r²SCAN predicts that SnPbTe<sub>2</sub> in R-3m (temperature: 600, doping: 19) has a complexity factor with 10¹⁹ electrons per cm³ at 600 K of 4.3, a ratio of the best axis's peak power factor with electrons at 600 K to the worst axis's at that doping of 1.0, a complexity factor with 10¹⁹ holes per cm³ at 600 K of 11.4, a ratio of the best axis's peak power factor with holes at 600 K to the worst axis's at that doping of 1.0 and a two-signed Seebeck coefficient at 600 K of 0.0 μV/K.